When RbSeO4 (P-1) is calculated with HSE06 hybrid DFT, the unit cell volume is 239.8 Å³ and the number of formula units Z is 2. We ran r2SCAN meta-GGA on RbInMo2O8 (P-3m1) and found that its unit cell volume is 225.6 Å³ and its number of atoms in the cell is 12.